Crystal, Space group, Theory, Remark, Result
AlAgY₂, P4/mmm, DFT (r2SCAN), "metallic, and in good metals electrons carry most of the heat", ratio of bulk to shear moduli (K/G) 1.91; longitudinal wave velocity 4.62 km s⁻¹; S-wave velocity VS 2.57 km s⁻¹; mean acoustic wave velocity 2.86 km s⁻¹; θD 296 K; κ_min 0.66 W/(m K)
RhWP₂, P6₃/mmc, DFT (r2SCAN), -, N(EF) with SOC 0.43 per eV per atom; E_coh with spin-orbit coupling 5.44 eV atom⁻¹